First-principles data

Ca2Hf2N3 (No. 166) / r2SCAN / total spin moment 0.00 μB per formula unit